Q: What does r2SCAN meta-GGA give for Ti16Ru15Sb [R3m]?
A: The cell volume (hexagonal axes, 96 atoms) is 1409 Å³.